compound & space group & functional & result \\
\hline
AlIn3N4 & P-43m, cubic & PBEsol & cell volume 112.6 Å³; number of formula units Z 1 \\
TiBi4 & C2/c, monoclinic & PET-MAD-S 1.6 (machine-learned potential) & cell volume (Z = 4) 580.2 Å³; volume per atom 29.01 Å³ \\